{"compound": "BaPdAuSn2", "space_group": "P4/nmm", "method": "r2SCAN", "Ba 5d PDOS at E_F (states/eV/Ba atom)": 0.56, "Pd 4d PDOS at E_F (states/eV/Pd atom)": 0.24, "Au 5d PDOS at E_F (states/eV/Au atom)": 0.12, "Sn 5s PDOS at E_F (states/eV/Sn atom)": 0.052, "Sn 5p PDOS at E_F (states/eV/Sn atom)": 0.59}
{"compound": "orthorhombic ZrPt₄Zn₃", "space_group": "Pmma, orthorhombic", "method": "r2SCAN", "Zr 4d PDOS at E_F (states/eV/Zr atom)": 0.46, "Pt 5d PDOS at E_F (states/eV/Pt atom)": 0.13, "Zn 3d PDOS at E_F (states/eV/Zn atom)": 0.006}
{"compound": "orthorhombic TaV₂Si₆", "space_group": "C222, orthorhombic", "system": "(001) biaxial strain, ε_∥ = +3%, ε_⊥ = 0", "method": "r2SCAN", "calculated band gap E_g [eV]": 0.0}
{"compound": "trigonal NaLiTa₇C₆N₂", "space_group": "P3m1, trigonal", "method": "r2SCAN", "enthalpy of formation [eV/atom]": -0.8}
{"compound": "ThNiSi3", "space_group": "Cmmm", "method": "r2SCAN", "volume per atom [Å³/atom]": 17}
{"compound": "orthorhombic YTaIr", "space_group": "Imma, orthorhombic", "method": "r2SCAN", "remark": "metallic, and in good metals electrons carry most of the heat", "Pugh ratio (K/G)": 2.42, "speed of longitudinal sound waves [km s⁻¹]": 4.50, "sound velocity v_T (shear mode) [km s⁻¹]": 2.32, "Debye sound velocity v_D [km s⁻¹]": 2.60, "Debye temperature [K]": 286, "minimum phonon thermal conductivity [W m⁻¹ K⁻¹]": 0.70}
{"compound": "cubic CaRhCu₄", "space_group": "F4̄3m, cubic", "method": "r2SCAN", "single-crystal elastic constant C11 [GPa]": 181, "single-crystal elastic constant C12 [GPa]": 94.3, "single-crystal elastic constant C44 [GPa]": 53.4}
{"compound": "rhombohedral Mn₃Zr₃S₈", "space_group": "R3̄m, rhombohedral", "method": "r2SCAN", "enthalpy of formation [eV/atom]": -1.5}